1. Sr2RuNbO6 (space group P4/mbm): r²SCAN (remark: the magnetic order is undecided) magnetic moment per formula unit 1.16 μB
2. Pt$_2$SnO$_6$ (space group P2$_1$/c): HSE magnetic moment per formula unit 0.00 μB
3. CsCrF$_4$ (space group P$\bar{6}$2m): PBE+U (remark: other calculations of this phase find no net moment) magnetic moment per formula unit 1.00 μB
4. NaFeClBr$_3$ (space group P1): HSE magnetic moment per formula unit 0.00 μB